DFT results

Hf4 Mn1 Ru7 Ta4 (P-43m) by r2SCAN → unit cell volume 256.6 Å³, number of atoms in the cell 16
tin disulfide (I4/mcm) by PET-OMAD-S (machine-learned potential) → unit cell volume (12 atoms) 260.4 Å³, volume per atom 21.70 Å³
Fe2 O7 V2 (C2/c) by PET-OMat-S (machine-learned potential) → unit cell volume 636.3 Å³, number of formula units Z 4
TiTaMo3 (Fmm2) by MACE-MPA-0 (machine-learned potential) → unit cell volume (20 atoms) 325.9 Å³, volume per atom 16.29 Å³
Gd2 Ge3 Pd4 Si1 (Amm2) by SevenNet-0 (machine-learned potential) → unit cell volume (20 atoms) 370.6 Å³, volume per atom 18.53 Å³
YAl3B2N6 (Cm) by LDA → unit cell volume 247.3 Å³, number of atoms in the cell 24
B2 Ni3 Sc1 (P6/mmm) by HISS → unit cell volume 61.08 Å³, number of formula units Z 1
As3 Ba1 (P21/c) by PBEsol → unit cell volume (Z = 4) 443.5 Å³
Al4 In1 N2 P3 (R3m) by PET-OMat-S (machine-learned potential) → unit cell volume (hexagonal axes, Z = 3) 528.2 Å³
Ge1 S2 Sc2 Te2 (I-4m2) by r2SCAN → unit cell volume (Z = 2) 353.3 Å³
Ge1 Si3 Ti2 (C222) by PBE → unit cell volume 352.5 Å³, number of formula units Z 4
PbPtS2Se2 (Imm2) by PBEsol → unit cell volume (24 atoms) 600.2 Å³
Ge1 S4 Y2 (I-4m2) by LDA → unit cell volume 308.9 Å³, number of atoms in the cell 14, volume per atom 22.06 Å³
Ga3 Sb1 Se4 Te2 (Cm) by PBEsol → unit cell volume (20 atoms) 565.8 Å³, volume per atom 28.29 Å³
Hf1 O8 Zr3 (Amm2) by PET-MAD-S 1.6 (machine-learned potential) → unit cell volume (24 atoms) 270.1 Å³
V(O2)F3 (Cmcm) by r2SCAN+U+rVV10 → unit cell volume 313.9 Å³, number of atoms in the cell 24, volume per atom 13.08 Å³
Co7 Dy2 Mn3 (P-3m1) by r2SCAN → unit cell volume (Z = 1) 170.0 Å³
Ag1 Li1 Lu2 Mg8 S12 (P1) by r2SCAN → unit cell volume 440.9 Å³, number of formula units Z 1
Li2 Mn3 O8 V1 (C2/m) by PBE → unit cell volume 282.3 Å³, number of atoms in the cell 28, volume per atom 10.08 Å³
In2 Sb2 Te1 Zn1 (P3m1) by r2SCAN+rVV10 → unit cell volume (Z = 1) 195.8 Å³
Al2 O7 V2 (C2/c) by HSE06 → unit cell volume 502.0 Å³, number of atoms in the cell 44
Au1 Mg1 Pt1 Ta1 (P4mm) by r2SCAN → unit cell volume 66.23 Å³, number of formula units Z 1
As2 Pd1 Y2 (P63mc) by PBEsol → unit cell volume (Z = 2) 211.6 Å³
PdSO4 (C2/c) by PET-OMAD-S (machine-learned potential) → unit cell volume (Z = 4) 350.2 Å³, volume per atom 14.59 Å³